We ran WC on Mg4Rh2PtAu [R-3m, No. 166] and found that its density of states within about 0.4 eV of the Fermi energy is 0.273 states/eV per atom.
We ran PBEsol on a (100) thin film of Sr2ZnPAs (thickness ≈ 14 Å, indices referred to the ordered cell, N substituted for the outermost P) and found that its EA is 2.24 eV.
We ran r²SCAN+rVV10 on glassy ZrHfMgON (15.7 at.% Zr, 13.5 at.% Hf, 7.3 at.% Mg, 59 at.% O and 4.4 at.% N) (remark: a learned potential made the glass) and found that its mass density (ρ) is 6.753 g cm⁻³, its Young modulus is 148.785 GPa, its average coordination number of the cations is 6.019, its bond length (mean) is 2.105 Å and its ΔE_form is -3.424 eV atom⁻¹.
We ran r²SCAN with HSE06 band edges on C on N's site in Ca3Ga2N4 [C2/c] (site 8f at 0.12 0.33 0.02, in the growth that favours it most) and found that its defect formation enthalpy with the Fermi energy at midgap is 2.65 eV.